First-principles data

r²SCAN gives Ca2NiRhO6 (P21/c) a unit cell volume of 213.8 Å³, a number of atoms in the cell of 20 and a volume per atom of 10.69 Å³.
Stillinger-Weber (force field) predicts that Cd1 S3 Zn2 (P3m1) has a unit-cell volume of 128.1 Å³, a number of atoms in the cell of 6 and a volume per atom of 21.35 Å³.
r²SCAN gives Ag2 Cu3 Pd1 Sn6 (P3m1) a cell volume V (Z = 1) of 244.1 Å³.
rVV10 predicts that RuSF (P3m1) has a conventional cell volume of 47.42 Å³, a number of formula units Z of 1 and a volume per atom of 15.81 Å³.
HSEsol predicts that RhSiTe (Pbca) has a unit-cell volume (24 atoms) of 437.0 Å³.
r²SCAN predicts that BaW2O6 (C2/m) has a unit cell volume (Z = 2) of 272.5 Å³.
GGA-PBEsol gives Br1 Cs4 I1 O1 (I4mm) a cell volume of 608.1 Å³ and a number of formula units Z of 2.
PET-MAD-S 1.6 (machine-learned potential) predicts that Al1 Ga1 N2 (P-4m2) has a unit cell volume of 87.24 Å³ and a number of atoms in the cell of 8.
r²SCAN+U+rVV10 gives Al1 Cl4 O2 W1 (Cmcm) a unit cell volume (32 atoms) of 811.5 Å³ and a volume per atom of 25.36 Å³.
PBE+D3(BJ) predicts that W2Se3Te (Pmm2) has a volume of the conventional unit cell of 252.3 Å³ and a number of formula units Z of 2.
TPSS gives W (Im-3m) a unit cell volume (2 atoms) of 31.98 Å³.
LDA predicts that As1 Ba4 Cl1 Se2 (P2/m) has a cell volume V of 269.6 Å³, a number of atoms in the cell of 8 and a volume per atom of 33.71 Å³.
rev-vdW-DF2 predicts that Pb4SnSeTe4 (P4mm) has a unit cell volume of 308.3 Å³, a number of atoms in the cell of 10 and a volume per atom of 30.83 Å³.
MS2 gives Al1 Ge1 Nd1 (I4_1md) a cell volume of 259.2 Å³ and a number of formula units Z of 4.
MACE-MPA-0 (machine-learned potential) gives Ba2 O2 Pb1 S2 (P2_1/m) a unit-cell volume of 348.8 Å³, a number of formula units Z of 2 and a volume per atom of 24.91 Å³.
r²SCAN predicts that Cu2 Mn1 S4 Tl1 (I-42m) has a conventional cell volume (Z = 2) of 327.8 Å³.
MACE-MPA-0 (machine-learned potential) gives Pb3 Sn1 Te4 (P4/mmm) a cell volume V of 278.1 Å³ and a number of formula units Z of 1.
GGA-PBEsol predicts that tetragonal SiS2 (I-42d) has a cell volume V of 259.9 Å³ and a number of formula units Z of 4.
GGA-PBEsol predicts that Ca2 Cl6 Cs1 Rb1 (P4/mmm) has a unit cell volume of 304.2 Å³, a number of formula units Z of 1 and a volume per atom of 30.42 Å³.
r²SCAN+rVV10 gives Ag1 Cl6 Rb2 Sb1 (P2_1/c) a volume of the unit cell of 1134 Å³, a number of formula units Z of 4 and a volume per atom of 28.36 Å³.
HSE predicts that PbGe3 (R-3m) has a unit-cell volume (hexagonal axes) of 652.7 Å³, a number of atoms in the cell of 24 and a volume per atom of 27.20 Å³.
GGA-PBEsol predicts that Cu1 S4 Zn3 (P-43m) has a conventional cell volume (8 atoms) of 149.1 Å³.
PET-MAD-S 1.6+D3(BJ) (machine-learned potential) gives N2 Na1 Ta1 (I-42d) a unit cell volume of 247.6 Å³ and a number of formula units Z of 4.
Stillinger-Weber (force field) predicts that Hg4 S3 Te1 (Amm2) has a unit cell volume (16 atoms) of 431.8 Å³.